When an ordered Nb2BSn0.5Ge0.5(11-20) slab [P-6m2] (8.2 Å film) is calculated with r2SCAN, the surface energy per unit area is 2.45 J m⁻². When an ordered Ge0.5Si0.5(10-11) slab [P-3m1] is calculated with r2SCAN, the surface energy per unit area is 1.25 J m⁻². We ran r2SCAN on a Nb5Ga(131) slab [Cmmm] and found that its surface energy per unit area is 2.17 J m⁻². We ran r2SCAN on a DyCr6Ge6(100) slab [Amm2] (terminated by half a plane of DyGe2, with 3 Cr beneath) and found that its surface energy per unit area is 1.56 J m⁻². When the (100) surface of Ir4Ge5Te3 [P1] is calculated with r2SCAN+rVV10, the surface energy per unit area is 1.11 J m⁻². When a LiMg2Sc2AsS4(001) slab [C2/m] is calculated with r2SCAN+rVV10, the surface energy per unit area is 0.78 J m⁻². We ran r2SCAN+D3(BJ) on a LuBiO3(100) slab [Pnma] (12.2 Å film) and found that its surface energy per unit area is 1.17 J m⁻². When a bismuth tellurobromide(11-20) slab [P3m1] is calculated with r2SCAN+rVV10, the surface energy per unit area is 0.51 J m⁻². We ran r2SCAN on the (01-11) surface of HfCu2As2 [P-3m1] and found that its surface energy per unit area is 0.52 J m⁻². When a Ca2Pd2Ga(110) slab [C2/c] (Ca-terminated, with Pd beneath) is calculated with r2SCAN, the surface energy per unit area is 0.94 J m⁻². When the (210) surface of LaLu(BO3)2 [P21/m] is calculated with r2SCAN, the surface energy per unit area is 0.66 J m⁻². When a Zn7(CN2)6(OH)F(100) slab [Imm2] is calculated with r2SCAN+rVV10, the surface energy per unit area is 0.60 J m⁻². We ran r2SCAN on the (10-10) surface of Y3P2Se [P-3m1] (ending in Y (out of YP) over P (out of YP) and YSe) and found that its surface energy per unit area is 1.44 J m⁻². When the (11-20) surface of Sr3Ni3Ga4 [R3m] (20.5 Å film) is calculated with PBEsol, the surface energy per unit area is 1.10 J m⁻². When the (012) surface of AgZn3GaS5 [P1] is calculated with r2SCAN, the surface energy per unit area is 0.46 J m⁻². When a La2Pd3Zn6(10-10) slab [P-62m] (6.6 Å film) is calculated with PBEsol, the surface energy per unit area is 1.21 J m⁻².